Calculations on monoclinic Cs2Hg2Br2ICl3 (Pm) with r2SCAN meta-GGA (remark: doubtful) yield a harmonic mean of the directional hole effective masses of 1.637 m0. Calculations on LiLa2TaO6 (P21/c) with r2SCAN meta-GGA (remark: doubtful) yield a harmonic mean of the directional hole effective masses of 2.396 m0. With DFT-LDA, we obtain for trigonal Cd2Be2SeTe3 (P3m1) a harmonic mean of the directional hole effective masses of 0.245 m0. Calculations on rhombohedral HgHfCl6 (R-3) with r²SCAN+D3(BJ)-ATM yield a harmonic mean of the directional hole effective masses of 2.098 m0.